First-principles data

β-Li₅AlO₄
functional: r2SCAN meta-GGA
volume of the conventional unit cell (20 atoms): 184.8 Å³

Cu₄Zn₂SiGeSe₆Te₂ in Pm
functional: PET-MAD-S 1.6 (machine-learned potential)
volume of the conventional unit cell: 364.3 Å³
number of atoms in the cell: 16

K₃SrY₂Sc₆Ni₆Bi₇Se₃ in R3m
functional: r2SCAN meta-GGA
volume of the conventional unit cell (hexagonal axes, Z = 3): 2236 Å³

MnCo₅Ni₄ in Pmmm
functional: HSE06 hybrid DFT
remark: doubtful
volume of the conventional unit cell (Z = 1): 120.0 Å³
volume per atom: 12.00 Å³

Ag2PdBr6 in R-3
functional: r2SCAN+rVV10
volume of the conventional unit cell (hexagonal axes): 691.7 Å³
number of formula units Z: 3

Pb2ZrO5 in P21/c
functional: r2SCAN+rVV10
volume of the conventional unit cell (Z = 4): 474.9 Å³
volume per atom: 14.84 Å³

LaYIr₂B₂N₂ in P4mm
functional: DFT-LDA
volume of the conventional unit cell: 105.3 Å³
number of formula units Z: 1

Sr₂ZrTiO₆ in I4/m
functional: DFT (PBEsol)
volume of the conventional unit cell: 254.2 Å³
number of formula units Z: 2

Ca2LaInO in P4/mmm
functional: r2SCAN meta-GGA
volume of the conventional unit cell (5 atoms): 121.3 Å³

W₃MoS₅Se₃ in P3m1
functional: CHGNet 0.3.0+D3(BJ) (machine-learned potential)
volume of the conventional unit cell: 220.2 Å³
number of formula units Z: 1

ZrTaV₂Ge₂ in P4mm
functional: DFT (PBEsol)
volume of the conventional unit cell (Z = 1): 93.69 Å³

K2TlTaSe4 in I-42m
functional: MACE-MPA-0+D3(BJ) (machine-learned potential)
volume of the conventional unit cell (Z = 2): 482.1 Å³

NaLa2CsTe4 in P2/m
functional: vdW-DF3-opt2
volume of the conventional unit cell: 313.5 Å³
number of atoms in the cell: 8
volume per atom: 39.18 Å³

BaAgSb in P6₃/mmc
functional: r2SCAN+rVV10
volume of the conventional unit cell (6 atoms): 187.0 Å³

Ge₄SiC₃ in P3m1
functional: DFT (PBE)
volume of the conventional unit cell: 118.7 Å³
number of atoms in the cell: 8

Rb₂MoF₄Br₂ in I4/mmm
functional: HISS
volume of the conventional unit cell (18 atoms): 450.8 Å³

CsMgSc₇Cr₈F₄₈ in R3m
functional: r2SCAN+U
volume of the conventional unit cell (hexagonal axes): 2913 Å³
number of atoms in the cell: 195
volume per atom: 14.94 Å³

B20 PtAl in P2₁3
functional: DFT (PBE)
volume of the conventional unit cell: 118.7 Å³
number of atoms in the cell: 8

Tl₂Ga₂AlAs₅ in I-4m2
functional: PET-OMAD-S (machine-learned potential)
volume of the conventional unit cell (Z = 2): 510.9 Å³

Sc6Mg2Zn in I4/mmm
functional: DFT-LDA
volume of the conventional unit cell: 381.8 Å³
number of atoms in the cell: 18

BaLa₂Pt₃Sn₃ in R32
functional: rev-vdW-DF2
volume of the conventional unit cell (hexagonal axes, Z = 3): 698.9 Å³

Zr₃TiBi₂P₂ in P3m1
functional: SevenNet-l3i5 (machine-learned potential)
volume of the conventional unit cell (8 atoms): 172.8 Å³

BaSr₄N₂Te₂ in C2/m
functional: PBEsol+D3
remark: doubtful: it relaxed to a cell whose proportions differ from the given one's by over 8%
volume of the conventional unit cell (Z = 2): 518.2 Å³

AgCuCdSiS4 in I-4
functional: r2SCAN meta-GGA
volume of the conventional unit cell: 329.0 Å³
number of atoms in the cell: 16